Computed values

With r2SCAN, we obtain for Si on Zr's site next to interstitial F in monoclinic ZrO2 (space group P21/c) (remark: Si_Zr–F_i(+1) can rearrange into a lower defect; Si_Zr–F_i can rearrange into a lower defect; the host may rearrange around Si_Zr–F_i(+1); the host may rearrange around Si_Zr–F_i(+2)) a trap level Et − Ev (+1/+2) of -0.24 eV.
Calculations on Al1 B4 In1 (space group Pmma, no. 51) ((2,2) superlattice) with HSE06 yield a DOS within ~0.4 eV of EF of 0.140 states/eV per atom.
Calculations on Lu5 Sn3 (space group P63/mcm, no. 193) with OFR2 yield a heat of formation of -0.72 eV per atom.
With r²SCAN+U, we obtain for Cu1 Mn5 O16 P4 (space group P21, no. 4) a B/G of 1.89, a longitudinal wave speed cL of 5.70 km s⁻¹, a transverse acoustic velocity of 3.17 km s⁻¹, an average acoustic velocity of 3.53 km s⁻¹, a ΘD of 459 K and a minimum lattice thermal conductivity of 1.3 W/mK.
With r²SCAN with HSE06 band edges, we obtain for Zr_Ti in PZT 80/20 (space group Cm, no. 8) (in the growth environment that most promotes this defect) (remark: further charges may be stable) a midgap formation energy of 0.01 eV.
Calculations on Am1 Cl4 (space group P-1, no. 2) with r²SCAN+rVV10 yield an electron band mass of 42.00 m_0.
Calculations on F5 K2 Na1 Nb1 O1 (space group I4mm, no. 107) with HSE06 yield a computed Eg (direct) of 3.29 eV.
With r²SCAN+rVV10, we obtain for an YMg(100)/Ca(100) junction a work of separation (WoS) of 1.59 J/m², a minimum interfacial distance of 3.39 angstrom and a ΔΦ (YMg relative to Ca) of 0.761 eV.
Calculations on the H_i-H_i complex in hafnium orthosilicate (space group I41/amd, no. 141) with PBE0 yield an Eb for (H_i–H_i)[+2] formed from H_i[+1] + H_i[+1] (energy released on pairing) of -0.25 eV, an Eb for (H_i–H_i)[0] formed from H_i[−1] + H_i[+1] (energy released on pairing) of 1.55 eV and an Eb for (H_i–H_i)[−2] formed from H_i[−1] + H_i[−1] (energy released on pairing) of 0.03 eV.
With HSE06, we obtain for Ba1 Cu2 Mg1 P2 (space group P-3m1, no. 164) a bulk modulus B of 75 GPa.
With PET-OMat-S+D3(BJ) (machine-learned potential), we obtain for As1 Br1 Se1 (space group P3m1, no. 156) an average volume per atom of 25.8 Å³/atom.
Calculations on Ni3Pt13 (space group Amm2) with r2SCAN yield a Ni-site μ_spin magnitude (incl. SOC) of 1.08 Bohr magnetons, a Pt-site μ_spin magnitude (incl. SOC) of 0.20 Bohr magnetons and a total spin magnetic moment with spin-orbit coupling of 5.56 μB per formula unit.
Calculations on Cr1 S3 Sn1 (space group P21/m, no. 11) with HSE06 yield a computed Eg (direct) of 1.19 eV.
With HSE06, we obtain for Au1 Cs1 S1 (space group Cmcm, no. 63) an average volume per atom of 35.3 Å³/atom.
With r2SCAN, we obtain for Au3 Ga4 La2 Sn1 (space group P-4m2, no. 115) a Ga 4s orbital occupancy per atom of 1.2, an occupied Ga 4s band centre relative to EF of -6.64 eV, a Ga 4p orbital occupancy per atom of 2.3, an occupied Ga 4p band centre relative to EF of -3.26 eV, a Sn 5s orbital occupancy per atom of 1.3 and an occupied Sn 5s band centre relative to EF of -7.95 eV.
Calculations on C1 Fe6 Si2 (space group P-62m, no. 189) (FM) with r²SCAN+rVV10 (remark: doubtful: it includes the strain energy of another functional's geometry) yield a heat of formation of -0.13 eV per atom.